Computed values

crystal & symmetry & theory & remark & result \\
\hline
Ba$_4$Ni$_3$O$_9$ & P$\bar{6}$m2 & r2SCAN+U & - & cell volume 230.7 Å³; number of formula units Z 1; volume per atom 14.42 Å³ \\
NaLaPb2O6 & P4/mmm & DFT-PBEsol & - & cell volume (10 atoms) 149.4 Å³ \\
LaZrP$_2$ & R$\bar{3}$m & DFT-r2SCAN & - & cell volume (hexagonal axes) 269.8 Å³; number of formula units Z 3 \\
Hg4SeS3 & Pmn21 & r2SCANh & - & cell volume (16 atoms) 426.4 Å³ \\
CsYBiH & P3m1 & DFT-HSE06 & - & cell volume (Z = 1) 155.7 Å³; volume per atom 38.94 Å³ \\
ZnSnN$_2$ (zinc tin nitride) & P3m1 & DFT-PBE & - & cell volume (Z = 1) 56.30 Å³; volume per atom 14.08 Å³ \\
SrCu$_4$P$_3$ & P4/mmm & BLYP & - & cell volume (8 atoms) 136.1 Å³ \\
Zr$_5$Fe$_4$Rh & P4/mmm & MACE-MPA-0 (machine-learned potential) & - & cell volume 163.6 Å³; number of formula units Z 1; volume per atom 16.36 Å³ \\
HfGeO4 & I41/a & BLYP & - & cell volume 262.8 Å³; number of formula units Z 4 \\
Zn$_3$Al$_2$Se$_6$ & R3 & DFT-PBEsol & - & cell volume (hexagonal axes, Z = 3) 772.1 Å³ \\
ZrPt$_5$Sb & P4/mmm & DFT-r2SCAN & - & cell volume 124.0 Å³; number of formula units Z 1 \\
Ti$_2$Ta$_2$In & I4/mmm & DFT-r2SCAN & - & cell volume 182.1 Å³; number of atoms in the cell 10 \\
Ti$_3$NiSi$_4$ & Pm & MACE-MPA-0 (machine-learned potential) & - & cell volume 112.0 Å³; number of formula units Z 1 \\
SrY$_4$Si$_4$ & Pmmn & DFT-r2SCAN & - & cell volume (18 atoms) 451.1 Å³ \\
LaMg$_7$ & P$\bar{6}$m2 & DFT-r2SCAN & - & cell volume (Z = 1) 204.5 Å³ \\
Ge3Si5 & Amm2 & DFT (LDA) & - & cell volume 325.1 Å³; number of atoms in the cell 16 \\
Pb4SSeTe2 & Pmmm, No. 47 & GFN1-xTB (tight binding) & - & cell volume 221.5 Å³; number of formula units Z 1; volume per atom 27.69 Å³ \\
Ta$_8$Ge & I4/mmm & MS-B86bl & - & cell volume (18 atoms) 314.7 Å³ \\
Ti$_2$CoNiGe$_2$ & Pmc2$_1$ & HISS & - & cell volume (Z = 2) 159.6 Å³ \\
ScW & P4/nmm & DFT-r2SCAN & - & cell volume 79.15 Å³; number of atoms in the cell 4; volume per atom 19.79 Å³ \\
In$_3$GaN$_4$ & I$\bar{4}$2m & GFN1-xTB (tight binding) & - & cell volume 256.8 Å³; number of atoms in the cell 16; volume per atom 16.05 Å³ \\
HoZr$_3$Ir$_2$ & Fd$\bar{3}$m & DFT-r2SCAN & - & cell volume (Z = 16) 2042 Å³ \\
CsHf4N5 & P21/m & r2SCAN+rVV10 & - & cell volume 720.4 Å³; number of formula units Z 4 \\
B1 potassium bromide & - & DFT-r2SCAN & - & cell volume 288.5 Å³; number of atoms in the cell 8 \\
SnSiO$_4$ & P6$_3$ & DFT-PBE & - & cell volume 237.5 Å³; number of formula units Z 2 \\
Bi$_4$As$_4$Se$_8$TeS$_3$ & Pm & MACE-MPA-0+D3(BJ) (machine-learned potential) & - & cell volume 514.3 Å³; number of formula units Z 1; volume per atom 25.71 Å³ \\
ScAlAs$_2$ & R$\bar{3}$m & PET-OMAD-S (machine-learned potential) & - & cell volume (hexagonal axes) 228.4 Å³; number of atoms in the cell 12; volume per atom 19.03 Å³ \\
TaWS$_4$ & P$\bar{6}$m2 & PBE+D3(BJ) & - & cell volume (Z = 1) 108.5 Å³ \\
Fe2CoNi & P4/mmm & EAM (force field) & doubtful: it relaxed to a cell whose proportions differ from the given one's by over 8% & cell volume 45.81 Å³; number of atoms in the cell 4; volume per atom 11.45 Å³ \\
SrCo3O4 & I-42m & DFT-r2SCAN & - & cell volume 195.2 Å³; number of atoms in the cell 16 \\
BaSr$_4$Sc$_{10}$Zr$_{10}$Sb$_{10}$S$_5$ & I4/m & DFT-r2SCAN & - & cell volume 1949 Å³; number of formula units Z 2 \\
Ca$_2$SiO$_4$ (dicalcium silicate) & P2$_1$/c & MACE-MPA-0+D3(BJ) (machine-learned potential) & - & cell volume (Z = 4) 381.1 Å³; volume per atom 13.61 Å³ \\